Computed values

crystal & symmetry & case & theory & result \\
\hline
RuN2 & Pnnm & Bi substituting for Ru, 1 in 8 & DFT-r2SCAN & density of states within about 0.4 eV of the Fermi level 0.366 states/eV per atom \\
MgCuZn$_{3}$ & P1, no. 1 & - & DFT-r2SCAN & theoretical band gap 0.00 eV \\